Simulation summary

VMo (space group Pm3̄m) by DFT (LDA) => volume of the conventional unit cell 27.32 Å³, number of formula units Z 1
LaHgTe₂ (space group R3̄m) by DFT (LDA) => unit cell volume (hexagonal axes) 385.7 Å³, number of atoms in the cell 12
w-InN by DFT-PBEsol => cell volume 61.60 Å³, number of atoms in the cell 4
ordered AlP₀.₂₅As₀.₇₅ (space group C2/m) by PET-OMat-S (machine-learned potential) => conventional cell volume (16 atoms) 288.2 Å³, volume per atom 18.01 Å³
CaBiO3 (space group R-3) by r²SCAN+D3(BJ) => unit cell volume (hexagonal axes, 30 atoms) 449.4 Å³
Mg₃BN₃ (space group P6₃/m) by AM05 => volume of the conventional unit cell (Z = 2) 141.3 Å³, volume per atom 10.09 Å³
NbTaNa₂O₆ (space group P4/mmm) by DFT (r2SCAN) => unit cell volume 122.9 Å³, number of formula units Z 1, volume per atom 12.29 Å³
ZnKSb₅O₁₂ (space group C2/m) by DFT (r2SCAN) => conventional cell volume 576.1 Å³, number of atoms in the cell 38
Ba4Se3Te (space group Pmmm) by DFT (LDA) => volume of the conventional unit cell 286.3 Å³, number of atoms in the cell 8
Ta₃LaO₉ (space group Cmcm) by r²SCAN+rVV10 => cell volume V 694.2 Å³, number of atoms in the cell 52, volume per atom 13.35 Å³
Zn₄HgS₃Se₂ (space group R3m) by DFT-PBEsol => unit cell volume (hexagonal axes) 650.3 Å³, number of formula units Z 3
SnZnCaBa (space group F4̄3m) by DFT (r2SCAN) => unit-cell volume 508.7 Å³, number of atoms in the cell 16